Computed values

compound	symmetry	system	method	percentage ratio of third-order to harmonic forces under classical thermal sampling	four-phonon percentage of the total scattering rate of heat-carrying phonons	coherence contribution to lattice thermal conductivity in percent
LiNdP$_4$N$_8$	Pnma	temperature: 300 K	DFT-r2SCAN	12	4	6
calcium hexafluoroplatinate(IV) (CaPtF$_6$)	R-3	temperature: 300 K	DFT-r2SCAN	17	41	23